Calculated properties

Q: What does PBEsol give for Ba2CoAgN in P4/mmm?
A: The unit cell volume is 113.8 Å³ and the number of atoms in the cell is 5.

Task: estimate the PET-OMat-S (machine-learned potential) result for HfTiMoCu intermetallic in No. 99.
Answer: conventional cell volume 66.16 Å³ and number of formula units Z 1

Q: What does PET-OMat-S (machine-learned potential) give for CsHgAs3O6 in R3?
A: The conventional cell volume (hexagonal axes, 33 atoms) is 716.7 Å³.

Q: What does r2SCAN give for NiCuSbS4 in No. 74?
A: The volume of the conventional unit cell is 518.0 Å³, the number of formula units Z is 4 and the volume per atom is 18.50 Å³.

Task: estimate the PBEsol result for AgCdGaTe3 (silver cadmium gallium telluride) in No. 9 (remark: doubtful: it relaxed to a cell whose proportions differ from the given one's by over 8%).
Answer: unit cell volume 748.2 Å³ and number of formula units Z 4

Task: estimate the r2SCAN result for LiNi2AsP in Cmcm.
Answer: conventional cell volume (Z = 4) 278.4 Å³

Task: estimate the r2SCAN result for Cu5Ga3S7 in Cm.
Answer: unit cell volume (Z = 2) 538.8 Å³

Task: estimate the SevenNet-0 (machine-learned potential) result for Sr3CaCl8 in I4/mmm.
Answer: conventional cell volume 681.9 Å³ and number of atoms in the cell 24

Task: estimate the r2SCAN result for Sb3Te4 in No. 176.
Answer: unit cell volume 485.5 Å³, number of atoms in the cell 14 and volume per atom 34.68 Å³

Task: estimate the HSE06 result for Ba2LaTaO6 (barium lanthanum tantalum oxide) in No. 148.
Answer: unit cell volume (hexagonal axes) 482.6 Å³ and number of atoms in the cell 30

Q: What does r2SCAN give for CeNiGe (cerium nickel germanide) in No. 62?
A: The conventional cell volume is 223.6 Å³, the number of formula units Z is 4 and the volume per atom is 18.63 Å³.

Q: What does HSE12s give for Zr2PdAl3 intermetallic in No. 166?
A: The unit cell volume (hexagonal axes, 18 atoms) is 311.0 Å³ and the volume per atom is 17.28 Å³.

Task: estimate the MACE-MPA-0 (machine-learned potential) result for ordered Hf0.5Ti0.5O2 in No. 119.
Answer: conventional cell volume (12 atoms) 156.2 Å³ and volume per atom 13.01 Å³

Q: What does PET-MAD-S 1.6 (machine-learned potential) give for Hf3WS4Se4 in No. 160?
A: The unit cell volume (hexagonal axes, 36 atoms) is 829.9 Å³.

Q: What does SevenNet-0 (machine-learned potential) give for Sc2Pt6B (scandium platinum boride) in No. 225?
A: The conventional cell volume (Z = 4) is 558.9 Å³ and the volume per atom is 15.52 Å³.

Task: estimate the EAM (force field) result for TiMo intermetallic in No. 12.
Answer: cell volume (Z = 6) 198.5 Å³